Calculated properties

DFT (r2SCAN) predicts that Y₆MgSi₂Se₁₄ (space group P3, No. 143) has a magnesium electric field gradient (V_zz) of 0.114 ×10²¹ V/m², an electric field gradient asymmetry η at the magnesium nucleus of 0.00, a magnitude of the Mg quadrupole coupling constant of 0.549 MHz and a highest NQR transition frequency for Mg of 0.165 MHz.

DFT (r2SCAN) gives Sr2Cu2TeO6Br2 (space group P21/c) (at 300 K) a lattice thermal conductivity (k_L) of 1.4 W/mK, a lattice thermal conductivity κ_l in the absence of isotopic disorder of 1.4 W/mK, a lattice contribution to the thermal conductivity with 100 nm grains of 1.1 W/mK, a thermal diffusivity due to phonons of 0.70 mm²/s, a volumetric specific heat at constant volume of 1.92 MJ/(m³ K) and a heat-capacity-weighted anharmonic linewidth-to-frequency ratio in percent of 3.1.

DFT (r2SCAN) predicts that Ta₅GaGe₂ (space group I4/mcm, No. 140) has a D(E_F) of 0.63 per eV per atom.

r2SCAN+rVV10 predicts that Na₂HfCl₆ (space group R-3, No. 148) has a maximum phonon wavenumber of 325 1/cm, a phonon band centre of 164 1/cm, a Debye temperature from the mean phonon frequency of 315 K, a largest frequency gap in the phonon band structure of 39 1/cm, a ZPE of 30.6 meV per atom and a specific heat c_v at 298 K of 0.482 J/(g K).

hybrid DFT (HSE06) gives Na2PdF3Br (space group Amm2) (remark: doubtful: it includes the strain energy of another functional's geometry) a ΔH_f of -1.93 eV atom⁻¹.

r2SCAN+rVV10 with HSE06 band edges gives BaAu₂P₄(111)/Sb₂S₃(100) a valence-band edge of BaAu₂P₄ above that of Sb₂S₃ of 1.04 eV and a conduction-band edge of BaAu₂P₄ above that of Sb₂S₃ of 0.02 eV.

DFT (r2SCAN) predicts that LaZnPO (space group R-3m, No. 166) has a r.m.s. amplitude of thermal vibration of La along the c-axis at T = 298 K of 0.072 angstrom, an rms thermal displacement of La atoms normal to the c axis at 298 K of 0.069 angstrom, a r.m.s. amplitude of thermal vibration of Zn along the c-axis at T = 298 K of 0.097 angstrom, an rms thermal displacement of Zn atoms normal to the c axis at 298 K of 0.093 angstrom, a r.m.s. amplitude of thermal vibration of P along the c-axis at T = 298 K of 0.079 angstrom and an rms thermal displacement of P atoms normal to the c axis at 298 K of 0.078 angstrom.

DFT (r2SCAN) gives FePd4 (space group C2/m) a calculated energy gap of 0.00 eV.